First-principles data

At the PBEsol, harmonic level, ThTiAsH in P4/nmm, no. 129 shows an edge ratio ν_high/ν_low of the lowest-frequency vibrational band gap calculated with PBEsol (1 if no gap opens) of 1.1, a PBEsol zero-point energy of 64.5 meV per atom, a vibrational entropy at 298 K (PBEsol) of 102.8 J/(mol K) and a harmonic Cv(298 K) from PBEsol of 76.8 J/(mol K).